Simulation summary

| crystal | symmetry | functional | linear specific heat coefficient γ [mJ/(mol K²)] |
|---|---|---|---|
| C4CrMoW2 | P-62m | PBEsol+DMFT | 4.304 |